{"formula": "LaPtAu", "sg": "P-62m", "xc": "r²SCAN+rVV10", "modulus of elasticity in shear [GPa]": 29, "modulus of elasticity in tension [GPa]": 80}
{"formula": "Cs2TlAgF6", "sg": "Fm-3m", "xc": "r²SCAN+rVV10", "modulus of elasticity in shear [GPa]": 17, "modulus of elasticity in tension [GPa]": 46}
{"formula": "TaVN2", "sg": "P6_3/mmc", "xc": "r²SCAN", "modulus of elasticity in shear [GPa]": 196, "modulus of elasticity in tension [GPa]": 483}
{"formula": "K2Nb2O5F", "sg": "P4/mmm", "xc": "r²SCAN", "modulus of elasticity in shear [GPa]": 103, "modulus of elasticity in tension [GPa]": 258}
{"formula": "TbSc4S5", "sg": "C2/m", "xc": "r²SCAN", "modulus of elasticity in shear [GPa]": 56, "modulus of elasticity in tension [GPa]": 142}
{"formula": "Sr3C6Se2I2", "sg": "P-3m1", "xc": "r²SCAN+rVV10", "modulus of elasticity in shear [GPa]": 24.5, "modulus of elasticity in tension [GPa]": 63.7}
{"formula": "Cu2S", "sg": "P-1", "xc": "r²SCAN", "modulus of elasticity in shear [GPa]": 21, "modulus of elasticity in tension [GPa]": 55}
{"formula": "KPd2P", "sg": "P4/nmm", "xc": "r²SCAN", "modulus of elasticity in shear [GPa]": 20, "modulus of elasticity in tension [GPa]": 50}